Task: estimate the MACE-MPA-0 (machine-learned potential) result for ZrGeSi₂O₈ (C2).
Answer: min. optical phonon freq. at Γ (imag. as negative) 56.39 cm-1